Within DFT-r2SCAN, Ag₂Pt (space group Immm) is found to have a unit cell volume (Z = 2) of 98.88 Å³.
GeSb₂Te₄ (space group R3m) was studied in DFT (LDA), where its unit cell volume (hexagonal axes, Z = 3) equals 625.5 Å³ and its volume per atom equals 29.79 Å³.